DFT results

1. AuNbI6 [C2/m]: r2SCAN+rVV10 magnetic moment 0.00 μB per formula unit
2. B8 MgTe: r2SCAN+rVV10 magnetic moment 0.00 μB per formula unit
3. tetragonal Cu4CaP2 [P42/mnm, no. 136]: r²SCAN magnetic moment 0.00 μB per formula unit
4. monoclinic AlInAu2 [P21/m, no. 11]: r²SCAN magnetic moment 0.00 μB per formula unit
5. tetragonal Mn2BaAs2 [I4/mmm, no. 139]: PBE (remark: not the ground state) magnetic moment 3.57 μB per formula unit
6. monoclinic CoMn2S2O4 [Cm, no. 8]: MS-B86bl (remark: another spin order may be lower) magnetic moment 5.19 μB per formula unit
7. rhombohedral Cr2LiIO6 [R3, no. 146]: vdW-DF-cx (remark: another spin order may be lower) magnetic moment 6.00 μB per formula unit
8. tetragonal NbRuSr2O6 [P4/mmm, no. 123]: SCAN magnetic moment 0.00 μB per formula unit
9. tetragonal Heusler SnRhMn2: r²SCAN magnetic moment 0.00 μB per formula unit
10. tetragonal AgPd15Fe4 [P4/mmm, no. 123]: r²SCAN magnetic moment 18.49 μB per formula unit
11. orthorhombic AuAgRb2F8 [Fmmm, no. 69]: r²SCAN magnetic moment 0.00 μB per formula unit
12. tetragonal W12Si23Bi4As [I4/mmm, no. 139]: r²SCAN magnetic moment 0.00 μB per formula unit
13. monoclinic VLiTe2 [C2/m, no. 12]: r²SCAN magnetic moment 2.05 μB per formula unit
14. tetragonal GaCoMn [I4mm, no. 107]: PBEsol+SOC magnetic moment 4.21 μB per formula unit
15. HgCr2Se4 [P63mc]: r²SCAN magnetic moment 6.00 μB per formula unit
16. P2V2O7 [P21/c]: PBE+U magnetic moment 0.00 μB per formula unit
17. monoclinic NbAlO4: HSE06 magnetic moment 0.00 μB per formula unit
18. Sr2CuCrO3S [P4/nmm]: sX-LDA (remark: other calculations of this phase find no net moment) magnetic moment 3.00 μB per formula unit
19. CaFe2Si4O12 [C2]: r²SCAN (remark: not the ground state) magnetic moment 10.00 μB per formula unit
20. tetragonal Bi2Ba4O [I4mm, no. 107]: HSE06 magnetic moment 0.00 μB per formula unit
21. CsSc3Zr4N8 [P3m1]: r²SCAN magnetic moment 0.00 μB per formula unit
22. rhombohedral BeB5P3 [R3m, no. 160]: PBE magnetic moment 0.00 μB per formula unit
23. tetragonal NaN [I-4m2, no. 119]: r²SCAN magnetic moment 0.00 μB per formula unit
24. cubic UPaCs2O6 [Fm-3m, no. 225]: r2SCAN+U (remark: the magnetic order is undecided) magnetic moment 1.0 μB per formula unit